Computed values

DFT (r2SCAN) run on AgIn2SbTe2 in I-4m2 finished: unit cell volume = 413.9 Å³, number of atoms in the cell = 12
PET-MAD-S 1.6 (machine-learned potential) run on Ca3HfZr2N6 in C2/m finished: unit cell volume = 315.0 Å³, number of formula units Z = 2
rev-vdW-DF2 run on MoWO5 in I4mm finished: unit cell volume = 248.5 Å³, number of atoms in the cell = 14, volume per atom = 17.75 Å³
BEEF-vdW run on RhIn6 in P4/mmm finished: unit cell volume = 180.7 Å³, number of atoms in the cell = 7
DFT (r2SCAN) run on SmNi2P2 in I4/mmm finished: unit cell volume = 143.7 Å³, number of atoms in the cell = 10
r²SCAN+rVV10 run on InGe2Te3 in Immm finished: unit cell volume = 328.8 Å³, number of formula units Z = 2
r²SCAN+rVV10 run on SrZrAs2 in R-3m finished: unit cell volume (hexagonal axes, Z = 3) = 296.4 Å³
DFT-LDA run on tungstenite (WS2) in P6_3/mmc finished: unit cell volume (6 atoms) = 103.0 Å³
DFT (PBE) run on ScFe12B6 in R-3m finished: unit cell volume (hexagonal axes) = 574.6 Å³, number of formula units Z = 3
r²SCAN0 run on trirutile ZnSb2O6 finished: unit cell volume (Z = 2) = 198.5 Å³
DFT (r2SCAN) run on Y3IrGa3 in Cmcm finished: unit cell volume = 597.5 Å³, number of formula units Z = 4, volume per atom = 21.34 Å³
PET-MAD-S 1.6 (machine-learned potential) run on NbRuIrCu in Pmmm finished: unit cell volume (4 atoms) = 57.25 Å³
DFT (PBE) run on BeAlNi2 in Fm-3m finished: unit cell volume = 170.5 Å³, number of atoms in the cell = 16
DFT (r2SCAN) run on TiNb14Cr in Cmmm finished: unit cell volume = 567.4 Å³, number of formula units Z = 2
hybrid DFT (HSE06) run on Y6In3PN2 in C2/m finished: unit cell volume (Z = 2) = 545.1 Å³
GFN1-xTB (tight binding) run on W3MoSSe7 in P3m1 finished: unit cell volume (12 atoms) = 225.3 Å³
DFT (r2SCAN) run on Ba4Cu2HgZnO8 in I4/mmm finished: unit cell volume = 518.7 Å³, number of atoms in the cell = 32
DFT (PBE) run on Be in P63/mmc finished: unit cell volume = 15.82 Å³, number of atoms in the cell = 2, volume per atom = 7.910 Å³
DFT (r2SCAN) run on Zn16(O2)2(OH)15F13 in P1 finished: unit cell volume (Z = 1) = 565.1 Å³
DFT (PBEsol) run on Mg3Cu3As4 in P-43m finished: unit cell volume (Z = 1) = 195.1 Å³
DFT (PBEsol) run on Nb2Cu in I4/mcm finished: unit cell volume (12 atoms) = 187.9 Å³
PBE+D3(BJ) run on ZnH2O2 in P-3m1 finished: unit cell volume (5 atoms) = 40.73 Å³, volume per atom = 8.145 Å³
MACE-MPA-0 (machine-learned potential) run on bowieite (Rh2S3) finished: unit cell volume (Z = 4) = 325.9 Å³
hybrid DFT (HSE06) run on La2NBi in P4/nmm finished: unit cell volume (8 atoms) = 221.4 Å³, volume per atom = 27.68 Å³
DFT (PBEsol) run on In2GaAl2As5 in C2 finished: unit cell volume = 496.0 Å³, number of formula units Z = 2, volume per atom = 24.80 Å³
DFT (PBEsol) run on Mn4FeNi5 in C2/m finished: unit cell volume = 233.1 Å³, number of atoms in the cell = 20, volume per atom = 11.65 Å³
DFT (PBE) run on Cd2Sn2AsP3 in Fmm2 finished: unit cell volume = 861.7 Å³, number of formula units Z = 4
SevenNet-l3i5 (machine-learned potential) run on 4H-ZnS in P63mc finished: unit cell volume (Z = 4) = 162.0 Å³, volume per atom = 20.25 Å³
PET-OMat-S (machine-learned potential) run on Zn2CdHg3S3Te3 in Cm finished: unit cell volume (Z = 2) = 702.0 Å³, volume per atom = 29.25 Å³
DFT (PBE) run on diamond cubic Si finished: unit cell volume (8 atoms) = 163.6 Å³, volume per atom = 20.45 Å³
SevenNet-l3i5 (machine-learned potential) run on BaCdO2 in Pnma finished: unit cell volume (16 atoms) = 283.5 Å³
r²SCAN+rVV10 run on Mg3MnTe4 in Pm finished: unit cell volume (8 atoms) = 264.7 Å³